1. KLiGe2O5 (space group P21/c): derived from HSE06, and from the study of self-trapping (r2SCAN, with the carrier's self-interaction removed), with any spin-orbit correction computed band gap (including any spin-orbit correction) minus the self-trapped hole level depth 2.65 eV
2. MgAl₂GeN₄ (space group I-42m, tetragonal): derived from HSE06, and from the study of self-trapping (r2SCAN, with the carrier's self-interaction removed), with any spin-orbit correction computed band gap (including any spin-orbit correction) minus the self-trapped hole level depth 3.77 eV